DFT results

According to PBEsol, Ti<sub>3</sub>Ga (#139) has a unit-cell volume of 126.5 Å³, a number of atoms in the cell of 8 and a volume per atom of 15.81 Å³.

At the PET-MAD-S 1.6 (machine-learned potential) level, ZrTa2 (Fd-3m) shows a unit-cell volume (Z = 8) of 490.0 Å³.

At the PET-OMAD-S (machine-learned potential) level, Ag (silver) (#229) shows a unit-cell volume (2 atoms) of 33.43 Å³.

At the r2SCAN level, Na2CaZn2S4 (C2/m) shows a unit-cell volume (Z = 2) of 396.9 Å³.

At the LDA level, TlInP2 (R3m) shows a unit-cell volume (hexagonal axes) of 312.0 Å³, a number of atoms in the cell of 12 and a volume per atom of 26.00 Å³.

According to PET-OMat-S (machine-learned potential), CaFeCoSi2 (I-4m2) has a unit-cell volume (10 atoms) of 152.5 Å³.

According to r2SCAN, ThMgPN (#129) has a unit-cell volume of 154.6 Å³ and a number of formula units Z of 2.

According to r2SCAN, La3Ag3Al2 (Pmm2) has a unit-cell volume of 1618 Å³, a number of formula units Z of 8 and a volume per atom of 25.28 Å³.

At the PBEsol level, PtAsTe (#31) shows a unit-cell volume of 131.4 Å³, a number of formula units Z of 2 and a volume per atom of 21.89 Å³.

According to r2SCAN, half-Heusler HfPdSn (#216) has a unit-cell volume (12 atoms) of 252.8 Å³ and a volume per atom of 21.07 Å³.

According to r2SCAN, InNbO3 (Fd-3m) has a unit-cell volume (Z = 16) of 1183 Å³ and a volume per atom of 14.79 Å³.

At the PBE level, MoSiC<sub>2</sub> (#156) shows a unit-cell volume (8 atoms) of 93.30 Å³.